DFT results

* monoclinic K2N2Cl in C2/m, no. 12: r2SCAN, with a whole hole cross-section at the first peak of the N K edge with a whole hole 2.685 Mb